NaHF(BF4) in P-1
functional: r²SCAN
cell volume: 171.0 Å³
number of atoms in the cell: 16
volume per atom: 10.69 Å³